Within PBEsol, AgCuMgY (space group F-43m, cubic) is found to have a Debye characteristic temperature from elastic data of 229.0 K.
Within PBEsol, AsOSc2 (space group R-3m, rhombohedral) is found to have a Debye characteristic temperature from elastic data of 492.4 K.